{"compound": "tetragonal Mg4ZnS4Te", "space_group": "I-4", "method": "MACE-MPA-0 (machine-learned potential)", "volume of the unit cell [Å³]": 488.2, "number of formula units Z": 2}
{"compound": "hexagonal Ce2O3", "method": "MS2", "volume of the unit cell [Å³]": 77.50, "number of atoms in the cell": 5, "volume per atom [Å³]": 15.50}
{"compound": "In4N2AsSb", "space_group": "Pmm2", "method": "PET-OMAD-S (machine-learned potential)", "volume of the unit cell [Å³]": 178.8, "number of formula units Z": 1, "volume per atom [Å³]": 22.35}
{"compound": "tetragonal La2RhCu4Ga3", "space_group": "P-4m2", "method": "DFT (r2SCAN)", "volume of the unit cell [Å³]": 180.4, "number of atoms in the cell": 10, "volume per atom [Å³]": 18.04}
{"compound": "monoclinic Ba3Bi2Se6", "space_group": "C2/m", "method": "DFT (r2SCAN)", "volume of the unit cell [Å³]": 1474, "number of atoms in the cell": 44, "volume per atom [Å³]": 33.51}
{"compound": "SrBiSe3", "space_group": "C2/m", "method": "DFT (LDA)", "volume of the unit cell (Z = 4) [Å³]": 627.8}
{"compound": "monoclinic Ca4Bi2O9", "space_group": "P21/c", "method": "DFT (r2SCAN)", "volume of the unit cell (Z = 4) [Å³]": 822.6, "volume per atom [Å³]": 13.71}
{"compound": "tetragonal ScLaRu2Sn2", "space_group": "P4mm", "method": "DFT (r2SCAN)", "volume of the unit cell (6 atoms) [Å³]": 140.4, "volume per atom [Å³]": 23.40}
{"compound": "rutile-type IrO2", "method": "hybrid DFT (HSE06)", "volume of the unit cell (Z = 2) [Å³]": 62.68}
{"compound": "monoclinic Al2SbP", "space_group": "Cm", "method": "MACE-MPA-0+D3(BJ) (machine-learned potential)", "volume of the unit cell [Å³]": 574.2, "number of formula units Z": 6}
{"compound": "3R-NbS2", "method": "DFT (LDA)", "volume of the unit cell (hexagonal axes) [Å³]": 162.1, "number of formula units Z": 3}
{"compound": "rhombohedral Pb2Zn3S5", "space_group": "R3m", "method": "PET-OMAD-S (machine-learned potential)", "volume of the unit cell (hexagonal axes, 30 atoms) [Å³]": 721.8}
{"compound": "tetragonal Hf2Zn", "space_group": "I4/mmm", "method": "MACE-MPA-0 (machine-learned potential)", "volume of the unit cell [Å³]": 117.9, "number of atoms in the cell": 6}
{"compound": "tetragonal IrRh2Al3", "space_group": "P4/mmm", "method": "DFT (PBEsol)", "volume of the unit cell [Å³]": 79.21, "number of formula units Z": 1, "volume per atom [Å³]": 13.20}
{"compound": "hexagonal beta-CuCNS", "method": "DFT (PBEsol)", "volume of the unit cell [Å³]": 133.2, "number of atoms in the cell": 8}
{"compound": "monoclinic Sr4Zn2Sb3P", "space_group": "Cm", "method": "MACE-MPA-0 (machine-learned potential)", "volume of the unit cell [Å³]": 614.3, "number of atoms in the cell": 20}
{"compound": "tetragonal Ti2Ni2Cu2InGa", "space_group": "P-4m2", "method": "DFT (r2SCAN)", "volume of the unit cell [Å³]": 108.6, "number of formula units Z": 1, "volume per atom [Å³]": 13.58}
{"compound": "monoclinic Ta3Nb2P5", "space_group": "Cm", "method": "DFT (PBEsol)", "volume of the unit cell (20 atoms) [Å³]": 310.0}
{"compound": "orthorhombic Ni2CuAl", "space_group": "Pmmm", "method": "AM05", "volume of the unit cell (Z = 1) [Å³]": 44.82}
{"compound": "tetragonal Be2GeSiAs4", "space_group": "I-4", "method": "PET-OMAD-S (machine-learned potential)", "volume of the unit cell [Å³]": 307.2, "number of formula units Z": 2}
{"compound": "orthorhombic Ti3Ir2CuGa2Al", "space_group": "Amm2", "method": "HISS", "volume of the unit cell (18 atoms) [Å³]": 261.6}
{"compound": "monoclinic Hf2Zr3N4", "space_group": "C2/m", "method": "DFT (r2SCAN)", "volume of the unit cell [Å³]": 238.0, "number of atoms in the cell": 18}
{"compound": "CoIr3Sb4P4", "space_group": "P1", "method": "PET-OMat-S+D3(BJ) (machine-learned potential)", "volume of the unit cell (12 atoms) [Å³]": 214.0}
{"compound": "MgZn3SnO6", "space_group": "R3m", "method": "DFT (PBE)", "volume of the unit cell (hexagonal axes, 33 atoms) [Å³]": 406.4}